Computed values

Crystal & Space group & Functional & Remark & Result \\
\hline
RuPt & P4/mmm, no. 123 & r2SCAN & - & unit-cell volume 28.71 Å³; number of atoms in the cell 2; volume per atom 14.35 Å³ \\
2H-TaS$_{2}$ & P6$_{3}$/mmc, no. 194 & r2SCAN+D3(BJ) & - & conventional cell volume (Z = 2) 117.3 Å³ \\
Ca$_{6}$RuN$_{5}$ & Cmcm, no. 63 & r2SCAN & - & volume of the unit cell 839.5 Å³; number of formula units Z 4 \\
La2SnN2S2 & P-6m2 & revPBE+D3(BJ) & - & volume of the unit cell 143.5 Å³; number of atoms in the cell 7 \\
Nb4WCN4 & P-6m2 & PET-OMat-S (machine-learned potential) & - & volume of the unit cell (10 atoms) 110.8 Å³ \\
Ti$_{2}$CuNiAl$_{8}$ & P4/mmm, no. 123 & r2SCAN & doubtful & volume of the conventional unit cell 218.8 Å³; number of atoms in the cell 12 \\
K4CuSb3 & P21 & r2SCAN & - & volume of the unit cell (16 atoms) 590.6 Å³; volume per atom 36.91 Å³ \\
PdAg & P$\bar{6}$m2, no. 187 & PBEsol & - & unit cell volume (Z = 1) 30.98 Å³; volume per atom 15.49 Å³ \\